DFT results

According to r2SCAN, La3Cu4Zn2 [No. 12] has a permittivity at 633 nm (ε1) of -13 and a permittivity at 633 nm (ε2) of 8.0.

At the r2SCAN level, Sc3InO2 [Pmmn] shows an interband ε2 (0.5 eV) of 19, an interband ε2 (0.75 eV) of 16, an interband ε2 (1 eV) of 16, an interband ε2 (1.25 eV) of 14, an interband ε2 (1.5 eV) of 14 and an interband ε2 (2 eV) of 17.

According to r2SCAN, AlCr5Se8 [No. 216] has a vibrational free energy (50 K) of 34 meV/atom, a vibrational free energy (100 K) of 31 meV/atom, a vibrational free energy (200 K) of 14 meV/atom, a vibrational free energy (298 K) of -14 meV/atom, a vibrational free energy (600 K) of -141 meV/atom and a vibrational free energy (1000 K) of -369 meV/atom.

According to r2SCAN, Ba2AlTaS6 [No. 166] has an electrons per atom (filled shells, Ba 5p) of 6.0, a band centre from the valence band top (filled shells, Ba 5p) of -12.82 eV, an electrons per atom (filled shells, Al 3p) of 1.8, an electrons per atom (filled shells, Ta 5d) of 3.6, an electrons per atom (filled shells, S 3p) of 4.9 and a band centre from the valence band top (filled shells, S 3p) of -2.60 eV.